EAM (force field) predicts that Co3Cu in I4/mmm has a volume of the unit cell (Z = 2) of 90.31 Å³ and a volume per atom of 11.29 Å³. vdW-DF2 gives HfTi2Zn in I4/mmm a volume of the unit cell of 147.9 Å³ and a number of formula units Z of 2. r2SCAN meta-GGA predicts that orthorhombic BaCl2 has a volume of the unit cell (Z = 4) of 355.7 Å³ and a volume per atom of 29.64 Å³. DFT (PBEsol) gives ordered Rb0.5K1.5NaSb in P3m1 a volume of the unit cell of 301.0 Å³ and a number of atoms in the cell of 8. DFT (PBE) gives BeIrTi in P-62m a volume of the unit cell (9 atoms) of 113.8 Å³ and a volume per atom of 12.64 Å³. r2SCAN+U predicts that Mg3V2O5 in R3m has a volume of the unit cell (hexagonal axes, Z = 6) of 577.2 Å³ and a volume per atom of 9.620 Å³. r2SCAN meta-GGA gives Cu12Ni3Pt in Im-3m a volume of the unit cell of 369.2 Å³ and a number of atoms in the cell of 32. r2SCAN meta-GGA gives Ru5Rh in Pmm2 a volume of the unit cell (12 atoms) of 162.2 Å³.